Computed values

r²SCAN run on V2Co3Ru (Cmmm) finished: mean V Bader volume = 9.7 Å3, mean Co Bader volume = 12.2 Å3, mean Ru Bader volume = 15.4 Å3
r²SCAN run on Al4 Au5 Cu1 (Immm) finished: mean Cu Bader volume = 15.3 Å3, mean Au Bader volume = 24.5 Å3, mean Al Bader volume = 7.3 Å3
r²SCAN run on MgTiRhPd (F-43m) finished: mean Mg Bader volume = 5.1 Å3, mean Ti Bader volume = 9.9 Å3, mean Rh Bader volume = 23.2 Å3, mean Pd Bader volume = 21.9 Å3
r2SCAN+rVV10 run on Ba1 Br6 K2 Sr1 (P2_1/c) finished: mean K Bader volume = 23.0 Å3, mean Ba Bader volume = 28.1 Å3, mean Sr Bader volume = 19.3 Å3, mean Br Bader volume = 46.6 Å3
r²SCAN run on Pt1 Rh2 Sc4 Sn1 (R-3m) finished: mean Sc Bader volume = 10.7 Å3, mean Rh Bader volume = 24.8 Å3, mean Pt Bader volume = 27.0 Å3, mean Sn Bader volume = 27.0 Å3
r²SCAN run on MnIn5 (I4/mcm) finished: mean Mn Bader volume = 15.9 Å3, mean In Bader volume = 25.8 Å3
r²SCAN run on Al1 Au2 (Cmc2_1) finished: mean Au Bader volume = 21.9 Å3, mean Al Bader volume = 6.5 Å3
r²SCAN run on La4Pd2Cu5 (P2/m) finished: mean La Bader volume = 23.1 Å3, mean Pd Bader volume = 23.2 Å3, mean Cu Bader volume = 21.2 Å3